Calculated properties

## Ca7BeMo8O32 (space group P1)
r2SCAN results
magnetic moment per formula unit: 0.00 μB

## LuRh2 Laves phase
BLYP results
net magnetic moment: 0.00 μB per formula unit

## PmAu5 intermetallic (space group F-43m, #216)
r2SCAN results
remark: 4f moments left out
net magnetic moment: 0.00 μB/formula unit

## Sc3Zr3MnSb2 (space group P-62m)
r2SCAN results
total spin moment per formula unit: 1.29 μB